We ran r2SCAN+U on Fe2OF3 [C2] and found that its mean Bader charge (Fe) is 1.80 e, its mean Bader charge (O) is -1.23 e and its mean Bader charge (F) is -0.79 e. We ran r2SCAN+U on trigonal UKRbF6 [P-31c] and found that its mean Bader charge (Rb) is 0.93 e, its mean Bader charge (K) is 0.91 e, its mean Bader charge (U) is 2.82 e and its mean Bader charge (F) is -0.78 e.